According to r2SCAN+rVV10 with HSE06 band edges, the point defect Al_Mg in Bi2MgSe4 in R-3m, rhombohedral (Δμ at the growth limit of lowest defect ΔH_f) has a defect formation energy at mid-gap of 0.47 eV. At the r2SCAN with HSE06 band edges level, the point defect V_Er in NdEr3S6 in P21/m, monoclinic (Wyckoff position 2e (0.44, 0.25, 0.33), at the chemical potential limit most favorable to the defect) (remark: further charges may be stable) shows a defect formation energy at mid-gap of 2.25 eV. At the r2SCAN+rVV10 with HSE06 band edges level, N vacancy in Ba3Sr3Sb2N2 in P63/mmc (in the growth that favours it most) (remark: further charges may be stable) shows a defect formation energy at mid-gap of -0.11 eV. According to r2SCAN+rVV10 with HSE06 band edges, the point defect Tb_La in KLaS2 in R-3m, rhombohedral (Δμ at the growth limit of lowest defect ΔH_f) has a defect formation energy at mid-gap of 0.14 eV. According to r2SCAN with HSE06 band edges, the point defect Ti_i in ordered inverse spinel Zn2TiO4 (Δμ at the growth limit of lowest defect ΔH_f) (remark: further charges may be stable) has a defect formation energy at mid-gap of -0.38 eV. According to r2SCAN with HSE06 band edges, interstitial Cu in CuNbS3 in Pnma (in the growth that favours it most) has a defect formation energy at mid-gap of 0.50 eV. According to r2SCAN+rVV10 with HSE06 band edges, Sn vacancy in MgSnAsP in I212121 (in the growth that favours it most) (remark: further charges may be stable) has a defect formation energy at mid-gap of 2.09 eV. According to r2SCAN with HSE06 band edges, the point defect Sr_Sc in SrSc2(SeO3)4 in P-1, triclinic (Wyckoff position 1e (0.5, 0.5, 0), at the chemical potential limit most favorable to the defect) (remark: further charges may be stable) has a defect formation energy at mid-gap of 0.70 eV. According to r2SCAN with HSE06 band edges, Sn on Sb's site in half-Heusler ScPdSb in F-43m (in the growth that favours it most) (remark: Its formation energy is below zero at every Fermi level, so either the crystal takes up this defect in bulk, or a competing phase that would limit it isn't listed) has a defect formation energy at mid-gap of -0.56 eV. According to r2SCAN with HSE06 band edges, the point defect In_Cd in CdO in Fm-3m, cubic (Δμ at the growth limit of lowest defect ΔH_f) (remark: Its formation energy is below zero at every Fermi level, so either the crystal takes up this defect in bulk, or a competing phase that would limit it isn't listed) has a defect formation energy at mid-gap of -1.69 eV. At the r2SCAN+rVV10 with HSE06 band edges level, the point defect V_Se in Cu2CdGeTeSe3 in Cm, monoclinic (Wyckoff site 4b, x = 0.35, y = 0.27, z = 0.22, growth conditions minimizing the defect formation energy) (remark: further charges may be stable) shows a defect formation energy at mid-gap of 1.71 eV. According to r2SCAN with HSE06 band edges, the point defect V_Zn in ZnBeSe2 in I-42d, tetragonal (Δμ at the growth limit of lowest defect ΔH_f) has a defect formation energy at mid-gap of 0.21 eV. According to r2SCAN with HSE06 band edges, the point defect P_Ga in In3GaP4 in P-43m, cubic (Δμ at the growth limit of lowest defect ΔH_f) has a defect formation energy at mid-gap of 1.59 eV. At the r2SCAN with HSE06 band edges level, a terbium dopant on a copper site in sulvanite-type copper vanadium selenide (in the growth that favours it most) shows a defect formation energy at mid-gap of 2.58 eV. According to r2SCAN with HSE06 band edges, Cu on Ti's site in tetragonal BaTiO3 in P4mm (in the growth that favours it most) (remark: further charges may be stable; By its imaginary polar vibration the perfect crystal would distort at 0 K, and these numbers are for the undistorted form) has a defect formation energy at mid-gap of 0.19 eV. According to r2SCAN+rVV10 with HSE06 band edges, the point defect Mg_Al in DyAl3Cl12 in P3112, trigonal (Wyckoff site 3b, x = 0.93, y = 0.07, z = 5/6, optimal growth conditions for forming the defect) (remark: further charges may be stable) has a defect formation energy at mid-gap of 0.38 eV. According to r2SCAN with HSE06 band edges, interstitial Si in open-framework Si (Si24) in Cmcm (in the growth that favours it most) has a defect formation energy at mid-gap of 2.75 eV. According to r2SCAN with HSE06 band edges, the point defect V_O in thortveitite-type Y2Si2O7 (growth environment most conducive to this defect, lattice site 2c (0, 0, 0.5)) (remark: further charges may be stable) has a defect formation energy at mid-gap of -0.22 eV. At the r2SCAN+rVV10 with HSE06 band edges level, the point defect N_S in Ag2GeTeS2 in Imm2, orthorhombic (Δμ at the growth limit of lowest defect ΔH_f) shows a defect formation energy at mid-gap of 2.95 eV. At the r2SCAN with HSE06 band edges level, Al on Zn's site in ZnP2S6 in C2/c (in the growth that favours it most) shows a defect formation energy at mid-gap of 0.89 eV. According to r2SCAN with HSE06 band edges, W on Ta's site in Cu6TaNbSe8 in F-43m (in the growth that favours it most) (remark: further charges may be stable) has a defect formation energy at mid-gap of 0.30 eV. At the r2SCAN+rVV10 with HSE06 band edges level, the point defect In_Ag in AgIn3P2Te2 in P-4m2, tetragonal (Δμ at the growth limit of lowest defect ΔH_f) (remark: further charges may be stable) shows a defect formation energy at mid-gap of 0.51 eV. According to r2SCAN+rVV10 with HSE06 band edges, C vacancy in PbC12N4H10Br2 in P-1 (site 2i at 0.09 0.31 0.88, in equilibrium with the phases into which the crystal would decompose) (remark: From another starting structure this defect rearranged the whole cell, so a lower form exists, its energies are upper limits, and its levels may be wrong; Its formation energy is below zero at every Fermi level, so either the crystal takes up this defect in bulk, or a competing phase that would limit it isn't listed) has a defect formation energy at mid-gap of -0.16 eV. According to r2SCAN with HSE06 band edges, the point defect H_i in low-pressure Mg3BN3 (Δμ at the growth limit of lowest defect ΔH_f) has a defect formation energy at mid-gap of 0.38 eV.